{"formula": "FeMn2Pt2Ni4", "sg": "Immm", "xc": "DFT-r2SCAN", "remark": "not the ground state", "net magnetic moment [μB/formula unit]": 13.91}
{"formula": "Rb4Ce3CrS8", "sg": "R-3m", "xc": "r2SCAN+rVV10", "total magnetic moment [μB/formula unit]": 6.00}
{"formula": "PdInSb", "sg": "F-43m", "xc": "DFT-r2SCAN", "net magnetic moment [μB per formula unit]": 0.00}
{"formula": "Cr3Ge", "sg": "Fm-3m", "xc": "LDA (VWN)", "net moment [μB per formula unit]": 0.00}